Q: What does r2SCAN give for Pd1 Ru1 Zn2 (space group Fm-3m)?
A: The unit cell volume (Z = 4) is 217.2 Å³.